We ran HSE06 on Hf3Ge2 (P4/mbm) (at 7.5 GPa) and found that its density of states within about 0.2 eV of the Fermi level is 0.482 states/eV per atom.